Calculated properties

At the r²SCAN level, Li₄CuTaO₆ in C2 shows an E_form of -2.20 eV per atom. According to HSE, CeMnBr₆ in P3̄1m has a computed direct gap Eg^dir of 2.02 eV.